{"formula": "Ba2CoN2", "sg": "C2/m, monoclinic", "xc": "DFT (PBEsol)", "remark": "other calculations of this phase find no net moment", "net moment m per formula unit [Bohr magnetons]": 1.03}
{"formula": "PdCo8", "sg": "I4/mmm, tetragonal", "xc": "r²SCAN+rVV10", "net moment m per formula unit [Bohr magnetons]": 15.18}
{"formula": "YScNi", "sg": "C2/m, monoclinic", "xc": "r2SCAN meta-GGA", "net moment m per formula unit [Bohr magnetons]": 0.32}
{"formula": "Fe2CoNi", "sg": "I-4m2, tetragonal", "xc": "DFT (PBEsol)", "remark": "another spin order may be lower", "net moment m per formula unit [Bohr magnetons]": 7.40}
{"formula": "Tl2NiSi2O6", "sg": "Fdd2, orthorhombic", "xc": "PBE+U", "remark": "another spin order may be lower", "net moment m per formula unit [Bohr magnetons]": 2.00}
{"formula": "Hf6MnP2", "sg": "P-62m, hexagonal", "xc": "MS-B86bl", "remark": "other calculations of this phase find no net moment", "net moment m per formula unit [Bohr magnetons]": 1.44}
{"formula": "K2Sr2Ir2O9", "sg": "P-3m1, trigonal", "xc": "r2SCAN meta-GGA", "net moment m per formula unit [Bohr magnetons]": 0.00}
{"formula": "TaFe2", "sg": "Fd-3m, cubic", "xc": "rev-vdW-DF2+SOC", "net moment m per formula unit [Bohr magnetons]": 2.64}